Computed values

At the HSE06+BSE level, NaAgBaFeV2O8 in P3m1 (+2% biaxial strain in the (0001) plane, other dimensions held) (remark: doubtful: a missing or small moment may come from starting with too little spin, or none) shows an energy of the lowest bright exciton of 2.547 eV.
According to HSE06+BSE, Rb2PdH6 in Fm-3m has an energy of the lowest bright exciton of 3.857 eV and a refractive index at 589 nm with excitons of 1.961.
According to HSE06+BSE, rhombohedral CsK2RhCl6 in #148 (at 6 GPa) has an energy of the lowest bright exciton of 2.995 eV.
At the HSE06+BSE level, C4Cl3CoO4Si in R3 (at 1.5 GPa) shows an energy of the lowest bright exciton of 3.269 eV and a refractive index at 589 nm with excitons of 1.894.
According to HSE06+BSE, triclinic C10H14O4Pt in #2 has an energy of the lowest bright exciton of 2.867 eV.
According to HSE06+BSE, FeC6Ge2N6 in P-3 (at 2 GPa) (remark: doubtful: the cells may differ in a second way, such as a distortion that only some of them made, so their differences needn't come from the stated change) has an energy of the lowest bright exciton of 4.316 eV and a refractive index at 589 nm with excitons of 2.236.
According to HSE06+BSE, CsCoC4O4 in I-4 has an energy of the lowest bright exciton of 2.996 eV and a refractive index at 589 nm with excitons of 1.885.
According to HSE06+BSE, orthorhombic Li2PtO2 in #71 has an energy of the lowest bright exciton of 3.563 eV.
According to G0W0+BSE, PdMgF6 in R-3 (on the lattice of PdZnF6) has an energy of the lowest bright exciton of 4.099 eV.